Q: What does r²SCAN+rVV10 give for La6AuAs5 (space group C2/m)?
A: The mean interband ε2 from 800 to 2500 nm is 9.8.

Q: What does r2SCAN meta-GGA give for Zr3Rh2Sn3 (space group P-62m)?
A: The mean interband ε2 from 800 to 2500 nm is 46.

Task: estimate the r2SCAN meta-GGA result for Mn2FeNi (space group I-4m2).
Answer: mean interband ε2 from 800 to 2500 nm 29

Q: What does r²SCAN+rVV10 give for VSeS (space group R-3m)?
A: The mean interband ε2 from 800 to 2500 nm is 18.

Q: What does r2SCAN meta-GGA give for Ca3CuIn3Si2 (space group P-62m)?
A: The mean interband ε2 from 800 to 2500 nm is 25.

Q: What does r2SCAN meta-GGA give for Sc4SbPSe2 (space group P2/m)?
A: The mean interband ε2 from 800 to 2500 nm is 6.7.

Q: What does r2SCAN meta-GGA give for YbGa2Al2 (space group I4/mmm)?
A: The mean interband ε2 from 800 to 2500 nm is 38.

Q: What does r2SCAN meta-GGA give for HfAu6Al (space group C2/m)?
A: The mean interband ε2 from 800 to 2500 nm is 46.